Task: estimate the DFT-r2SCAN result for GaTiMn2 (P4/mmm).
Answer: interband ε2 (0.5 eV) 54, interband ε2 (0.75 eV) 50, interband ε2 (1 eV) 39, interband ε2 (1.25 eV) 34, interband ε2 (1.5 eV) 28 and interband ε2 (2 eV) 23

Task: estimate the DFT-r2SCAN result for Sc3NiAl2 (P4/mmm).
Answer: wavelength (dip in reflectance) 440 nm and reflectance (dip in reflectance) 47 %